Free carriers (electrons) in Tl3AsO4 (P63, No. 173) was studied in HSE06 + spin-orbit coupling, where its maximum PF/τ at 300 K equals 21 ×10¹⁰ W/(m K² s), its maximum PF/τ at 600 K equals 43 ×10¹⁰ W/(m K² s) and its maximum PF/τ at 900 K equals 60 ×10¹⁰ W/(m K² s).

Within phonons alone in r2SCAN, at 300 K, Ti2Be2C3 (P63/mmc, No. 194) is found to have a r2SCAN electron mean free path at 300 K of 9.5 nm.

L12 ZrAl3 (Pm-3m) (at 6 GPa) was studied in HISS, where its lowest zone-center optical phonon frequency (negative if imaginary) equals 245.0 cm-1.

BaSr2Au2 (P4/mbm, No. 127) was studied in r²SCAN, where its Ba-5d N(EF) per eV per Ba atom equals 0.94, its Sr-4d N(EF) per eV per Sr atom equals 0.51 and its Au-5d N(EF) per eV per Au atom equals 0.033.